rhombohedral Hf2SnP (R3m) / r²SCAN / CIELAB lightness L*: 75 / a* value: 1 / b* value: 0.00 / chroma C*: 1
orthorhombic Au8Al2Si (Immm) / r²SCAN / CIELAB lightness L*: 84 / a* value: 1 / b* value: 2 / chroma C*: 2
monoclinic Ti6Ni2N (C2/m) / r²SCAN / CIELAB lightness L*: 78 / a* value: 2 / b* value: 6 / chroma C*: 6
hexagonal ordered Ta0.5Nb0.5Te2 (P-6m2) / r2SCAN+rVV10 / CIELAB lightness L*: 67 / a* value: 0.00 / b* value: -2 / chroma C*: 2